CuGaO2 (01-12) [R-3m]/Sr2In2O5 (100) [Ima2], coincidence cell 2 was studied in r2SCAN+rVV10, where its shortest distance across the interface equals 1.88 angstrom and its interface dipole equals 1.03 eV.
I4/mmm Sr4As2O(001) on P3121 GeO2(10-11) was studied in r2SCAN+rVV10, where its shortest distance across the interface equals 2.31 angstrom.